{"formula": "tetragonal SnCdAg2Se4", "sg": "I-42m, #121", "case": "holes", "xc": "r2SCAN+SOC", "remark": "The undoped crystal's own electrons and holes change the coefficient by 10 μV/K or more up to 10¹⁸ per cm³ at 300 K, up to 10¹⁹ at 600 K and up to 10²⁰ at 900 K, and the second set's often at heavier doping and lower temperature too. Those values, of which some even have their sign reversed, hang on the gap, and on giving electrons and holes the same relaxation time. r2SCAN usually makes a gap too narrow. HSE06 gives these bands a gap of 0.65 eV", "highest power factor over relaxation time (with a coefficient of at least 100 microvolt per K, 300 K) [×10¹⁰ W/(m K² s)]": 9.2}